First-principles data

Within GFN1-xTB (tight binding), monoclinic Ti6C5S (C2/m) is found to have a unit-cell volume of 257.1 Å³, a number of atoms in the cell of 24 and a volume per atom of 10.71 Å³.
tetragonal Sm2ZnIn (P4/mmm) was studied in PET-OMat-S (machine-learned potential), where its volume of the unit cell (Z = 1) equals 104.7 Å³.
triclinic Fe2Mo3O12 (P-1) was studied in r²SCAN+U+rVV10, where its cell volume V (34 atoms) equals 493.3 Å³.
tetragonal Fe2Co2PtNi3 (P4mm) was studied in EAM (force field), where its cell volume (Z = 1) equals 91.22 Å³.
monoclinic K3CrGe2O7 (C2/c) was studied in PBE+U, where its unit cell volume (Z = 4) equals 940.2 Å³ and its volume per atom equals 18.08 Å³.
YCuO3 (Pnma) was studied in GGA-PBEsol, where its volume of the unit cell equals 221.4 Å³ and its number of formula units Z equals 4.
Mg(O2)2 (I4/mmm) was studied in r²SCAN+rVV10, where its cell volume V equals 99.30 Å³, its number of atoms in the cell equals 10 and its volume per atom equals 9.930 Å³.
Within r²SCAN+U, BaNi2O3 (I41/amd) is found to have a volume of the conventional unit cell of 321.8 Å³, a number of formula units Z of 4 and a volume per atom of 13.41 Å³.
Within TM, WPtAgAl (F-43m) is found to have a unit cell volume (Z = 4) of 244.4 Å³.
monoclinic TaW3Mo4 (P2/m) was studied in GGA-PBEsol, where its unit cell volume equals 125.7 Å³ and its number of atoms in the cell equals 8.
Within SevenNet-l3i5 (machine-learned potential), monoclinic MgTa2O6 (C2/m) is found to have a unit-cell volume of 229.8 Å³ and a number of formula units Z of 2.
Within PBE+U, monoclinic Ho2CoPtO6 (P21/c) is found to have a volume of the conventional unit cell (20 atoms) of 233.8 Å³.
Sn3Se4 (R-3m) was studied in r2SCAN meta-GGA, where its unit cell volume (hexagonal axes, 21 atoms) equals 572.5 Å³.
Within GGA-PBEsol, rhombohedral YFe2NiGa4 (R-3m) is found to have a unit cell volume (hexagonal axes, Z = 3) of 350.9 Å³.
Within r²SCAN+rVV10, orthorhombic BaH2 (Pnma) is found to have a volume of the unit cell (12 atoms) of 217.8 Å³.
RbC3O3 (C2/m) was studied in r²SCAN+rVV10, where its unit cell volume equals 373.0 Å³ and its number of atoms in the cell equals 28.